Simulation summary

Crystal & Space group & Theory & Result & lab value \\
\hline
Ag16Ga8Al7SbTe32 & I-4 & DFT (PBEsol) & crystallographic density Dx 5.73 g/cm³; energy relative to competing phases 18 meV atom⁻¹ & - \\
C6H2CaO4S & Pbcm & r²SCAN+rVV10 & electron mass parallel to the a-axis 2.0 m_e; electron effective mass along c 4.0 m_e; electron mass parallel to the b-axis 11 m_e & - \\
BN & P-6m2 & rVV10 & lowest q = 0 optical phonon frequency ν_opt (minus sign if imaginary) 47.26 cm⁻¹; lattice thermal conductivity at 300 K, averaged over x, y and z 226.9 W m-1 K-1; in-plane (⊥ c) lattice thermal conductivity at 300 K 337.6 W m-1 K-1; phonon thermal conductivity along the c-axis at 300 K 5.580 W m-1 K-1; isotopically pure lattice thermal conductivity κ_pure at 300 K, averaged over x, y and z 278.1 W m-1 K-1 & BN (hexagonal): thermal conductivity = 3.9 W/(cm K) (polycrystal, in the basal plane, 298 K, compression-annealed pyrolytic, 2.18 g/cm3, 2 deg mosaic spread, steady-state heat flow); BN (hexagonal, P63/mmc): thermal conductivity = 3 W/(m K) (along c, approximate value); BN (phase not stated): thermal conductivity = 60 W/(m K) (ceramic, 298 to 373 K) \\
IrBe4Al & F-43m & HSE06 hybrid DFT & calculated min. direct gap 1.42 eV; calculated E_gap with SO coupling 1.05 eV & - \\